Calculated properties

- (101)-oriented orthorhombic La₃Zn₃As₃N₂ surface [Pmmn, orthorhombic]: r2SCAN+rVV10 (remark: may be polar) surface energy 0.92 J/m2